Simulation summary

crystal  space group  method  result
Y2Cu3Ga  Fmmm  r2SCAN  occupation n_4d per Y atom 2.1; Y 4d-band center vs. E_F (occupied states) -2.26 eV; occupation n_3d per Cu atom 9.7; Cu 3d-band center vs. E_F (occupied states) -3.18 eV; occupation n_4s per Ga atom 1.3; Ga 4s-band center vs. E_F (occupied states) -6.57 eV
V2Rh9Cu  P4/mmm  r2SCAN  occupation n_3d per V atom 3.7; V 3d-band center vs. E_F (occupied states) -2.37 eV; occupation n_4d per Rh atom 8.2; Rh 4d-band center vs. E_F (occupied states) -3.02 eV; occupation n_3d per Cu atom 9.7; Cu 3d-band center vs. E_F (occupied states) -2.65 eV
Ca5Bi2As2  Cmce  r2SCAN+rVV10  occupation n_4p per As atom 4.9; As 4p-band center vs. E_F (occupied states) -1.66 eV
Cu2ZrF8  I222  r2SCAN+U  occupation n_3d per Cu atom 9.1; centre of gravity of the occupied Cu 3d states with respect to the top of the valence band -2.29 eV; occupation n_4d per Zr atom 1.4; centre of gravity of the occupied Zr 4d states with respect to the top of the valence band -3.63 eV; occupation n_2p per F atom 5.6; centre of gravity of the occupied F 2p states with respect to the top of the valence band -2.42 eV
Mg2Au2In  P4/mbm  r2SCAN  occupation n_5d per Au atom 9.8; Au 5d-band center vs. E_F (occupied states) -5.22 eV; occupation n_5s per In atom 1.5; In 5s-band center vs. E_F (occupied states) -5.67 eV; occupation n_5p per In atom 2.8; In 5p-band center vs. E_F (occupied states) -3.28 eV
C18H36I20N4  P-1  r2SCAN+rVV10  occupation n_5p per I atom 5.0; centre of gravity of the occupied I 5p states with respect to the top of the valence band -1.77 eV
NbRh3  P63/mmc  r2SCAN  occupation n_4d per Nb atom 4.0; Nb 4d-band center vs. E_F (occupied states) -2.99 eV; occupation n_4d per Rh atom 8.2; Rh 4d-band center vs. E_F (occupied states) -3.05 eV
Ba2Pt  P42/mnm  r2SCAN  occupation n_5p per Ba atom 6.0; Ba 5p-band center vs. E_F (occupied states) -14.11 eV; occupation n_5d per Pt atom 9.5; Pt 5d-band center vs. E_F (occupied states) -2.85 eV